SiC2N6H12F6 in C2/m by r²SCAN+rVV10 → nearest-neighbour N–H distance 1.01 angstrom, nearest-neighbour C–N distance 1.33 angstrom, nearest-neighbour Si–F distance 1.69 angstrom
Ba1 Mo6 O10 in Pnma by r²SCAN+U → nearest-neighbour Mo–O distance 1.93 angstrom, nearest-neighbour Ba–O distance 2.74 angstrom
Ge1 Te3 Zr3 in I4132 by r²SCAN+rVV10 → nearest-neighbour Zr–Ge distance 2.69 angstrom, nearest-neighbour Zr–Te distance 2.92 angstrom
Ge1 Se6 Sn4 in Cc by r²SCAN+rVV10 → nearest-neighbour Ge–Se distance 2.31 angstrom, nearest-neighbour Sn–Se distance 2.67 angstrom
Al1 Ba1 O5 Ta1 in C2/c by r²SCAN → nearest-neighbour Al–O distance 1.79 angstrom, nearest-neighbour Ta–O distance 1.95 angstrom, nearest-neighbour Ba–O distance 2.58 angstrom
Ba3 Ni2 O6 in I4/mmm by r²SCAN+U → nearest-neighbour Ni–O distance 1.92 angstrom, nearest-neighbour Ba–O distance 2.71 angstrom
Ba1 O10 in P4/mmm by r²SCAN+rVV10 → distance between nearest oxygen atoms 1.21 angstrom, nearest-neighbour Ba–O distance 2.67 angstrom
Cu1 Fe1 Sc4 in P4/mmm by r²SCAN → nearest-neighbour Sc–Fe distance 2.75 angstrom, nearest-neighbour Sc–Cu distance 2.78 angstrom
K1 O8 Ru2 in C2/m by r²SCAN → nearest-neighbour Ru–O distance 1.70 angstrom, nearest-neighbour K–O distance 2.76 angstrom
Ce2 Co1 Ni2 in C2/m by r²SCAN → distance between nearest nickel atoms 2.37 angstrom, nearest-neighbour Ce–Ni distance 2.39 angstrom, nearest-neighbour Ce–Co distance 2.40 angstrom
Cl6 P1 Rb3 in P21/c by r²SCAN+rVV10 → nearest-neighbour P–Cl distance 2.42 angstrom, nearest-neighbour Rb–Cl distance 3.12 angstrom
NbSeBr in R3m by r²SCAN → nearest-neighbour Nb–Se distance 2.52 angstrom, nearest-neighbour Nb–Br distance 2.83 angstrom
Ba3ZnGe3 in C2/m by r²SCAN → nearest-neighbour Zn–Ge distance 2.64 angstrom, distance between nearest germanium atoms 2.65 angstrom, nearest-neighbour Ba–Ge distance 3.31 angstrom
Nb2PtS5 in C2/m by r²SCAN → nearest-neighbour Pt–S distance 2.33 angstrom, nearest-neighbour Nb–S distance 2.45 angstrom
Fe3 Ni4 Rh1 in Pmma by r²SCAN → nearest-neighbour Fe–Ni distance 2.49 angstrom, distance between nearest nickel atoms 2.50 angstrom, nearest-neighbour Fe–Rh distance 2.53 angstrom
Cr1 Se8 Ti3 in R-3m by r²SCAN+rVV10 → nearest-neighbour Cr–Se distance 2.52 angstrom, nearest-neighbour Ti–Se distance 2.54 angstrom